First-principles data

Crystal & Symmetry & System & Functional & Remark & Result \\
\hline
Rb5Nb2S4Cl9 & Immm & - & r2SCAN+rVV10 & - & mean Bader basin volume V$_{Bader}$ of Rb 27.4 Å^3; mean Bader basin volume V$_{Bader}$ of Nb 11.7 Å^3; mean Bader basin volume V$_{Bader}$ of S 23.6 Å^3; mean Bader basin volume V$_{Bader}$ of Cl 31.7 Å^3 \\
P6/mmm NbAu2(10-10) on P63mc InN(10-10) & - & - & r2SCAN+rVV10 with HSE06 band edges & this method failed a lab check: a barrier's change between two metals on one substrate & n-type Schottky barrier -0.80 eV; p-type Schottky barrier 1.48 eV \\
Nd(HCO$_{2}$)$_{3}$ & R3m & - & r²SCAN & - & V$_{zz}$(H) 2.39 ×10²¹ V/m²; η of the EFG at H 0.06; abs(C$_{Q}$) for H 0.165 MHz; highest pure quadrupole resonance frequency of hydrogen 0.127 MHz; V$_{zz}$(C) 4.48 ×10²¹ V/m²; η of the EFG at C 0.61 \\
Cu4SBr3 & Pmn21 & - & r²SCAN & - & product of resistivity and electron mean free path along the least favourable axis 53.1 ×10⁻¹⁶ Ω m² \\
Zn$_{2}$VN$_{3}$ & Cmc2$_{1}$ & Ho at the Zn position ($\mathrm{Ho_{Zn}}$) & HSE & further charges may be stable; 4f levels left out & transition level ε(+/0) measured from the VBM 2.27 eV; transition level ε(+/0) measured down from the CBM 0.08 eV \\
SrAs$_{2}$O$_{6}$ & C2/c & - & r²SCAN & - & r2SCAN band gap before spin-orbit correction 3.69 eV \\
Rb$_{2}$PbMnCl$_{6}$ & Fm$\bar{3}$m & - & HSE & - & highest Mn on-site moment magnitude within atom-centered spheres 4.45 Bohr magnetons \\
MoVS$_{3}$Se & Pm & nanosheet, 2 layers & rVV10 & - & cleaving energy 0.48 J/m^2 \\
Zr$_{2}$NiZn$_{3}$(10$\bar{1}$0) & P6$_{3}$/mmc & 4.4 Å film & r²SCAN & - & E$_{vac}$ − E$_{F}$ 3.51 eV \\
CdZnS$_{4}$ & P$\bar{4}$ & - & r²SCAN & - & mean atomic volume 21.8 Å3/atom \\
Ta$_{3}$VO$_{8}$ & Cm & - & r²SCAN & - & magnetic moment per atom 0.00 Bohr magnetons per atom \\
Sr$_{4}$ZrTi$_{3}$O$_{12}$ & P4/mmm & - & r²SCAN & - & avg. Bader charge (Sr) 1.64 e; avg. Bader charge (Zr) 2.65 e; avg. Bader charge (Ti) 2.34 e; avg. Bader charge (O) -1.35 e \\
AlSnPo & R$\bar{3}$m & - & r2SCAN+rVV10 & - & DOS(E$_{F}$) (with SOC) 0.00 per eV per atom \\
KBe$_{4}$As$_{3}$(001) & P4/mmm & - & r²SCAN & - & surface energy γ 0.35 J/m^2 \\
Y$_{4}$O & Pm$\bar{3}$m & - & r²SCAN & - & lightness in the CIE L*a*b* color space 75; color coordinate a* 0.00; b* 1; chroma in the CIE L*a*b* colour space 1 \\
VS$_{2}$ & C2/m & - & r2SCAN with spin–orbit coupling & - & μ$_{orb}$ of V (spins ∥ b) -0.018 Bohr magnetons; m$_{L}$(V) with the spin axis along [0.01 0 1] -0.018 Bohr magnetons \\